DFT results

InCd in R-3m by LDA => shear modulus 16 GPa, Young's modulus 44 GPa
YCa6Te8 in Fm-3m by r2SCAN+rVV10 => shear modulus 17.0 GPa, Young's modulus 44.1 GPa, Poisson ratio 0.30, density 4.47 g/cm³, hydrostatic bulk modulus 36.0 GPa, universal anisotropy index 2.0
Co6ScP4 in P-6m2 by r²SCAN => shear modulus 111 GPa, Young's modulus 284 GPa, Poisson ratio 0.28, density 6.99 g/cm³, hydrostatic bulk modulus 216 GPa, universal anisotropy index 0.18
Sr6YFeB6O18 in R-3 by r2SCAN+U => shear modulus 48.0 GPa, Young's modulus 122 GPa, Poisson ratio 0.27, density 4.31 g/cm³, hydrostatic bulk modulus 86.1 GPa, universal anisotropy index 0.24
SiCNF3 in R3m by r2SCAN+D4 => shear modulus 12 GPa, Young's modulus 30 GPa
Rh2TiZr in Cmcm by r²SCAN => shear modulus 58.2 GPa, Young's modulus 158 GPa, Poisson ratio 0.36, density 8.69 g/cm³, hydrostatic bulk modulus 182 GPa, universal anisotropy index 0.80
Ru2TiSi in Fm-3m by r²SCAN => shear modulus 149 GPa, Young's modulus 377 GPa
ZnMnCr4S8 in F-43m by r²SCAN => shear modulus 41.7 GPa, Young's modulus 109 GPa, Poisson ratio 0.30, density 3.83 g/cm³, hydrostatic bulk modulus 90.6 GPa, universal anisotropy index 0.28
Na12Co4(CO3)4(PO4)3(SeO4) in P1 by r2SCAN+U => shear modulus 23 GPa, Young's modulus 61 GPa
YRh2Si in Cmcm by r²SCAN => shear modulus 53.3 GPa, Young's modulus 144 GPa, Poisson ratio 0.35, density 7.64 g/cm³, hydrostatic bulk modulus 156 GPa, universal anisotropy index 0.44
ZnCu3La2Ge4 in P-4m2 by r²SCAN => shear modulus 50.5 GPa, Young's modulus 129 GPa, Poisson ratio 0.28, density 7.44 g/cm³, hydrostatic bulk modulus 97.0 GPa, universal anisotropy index 0.25
CuCaSr in Cmcm by r²SCAN => shear modulus 11.8 GPa, Young's modulus 30.0 GPa, Poisson ratio 0.27, density 3.12 g/cm³, hydrostatic bulk modulus 21.6 GPa, universal anisotropy index 0.76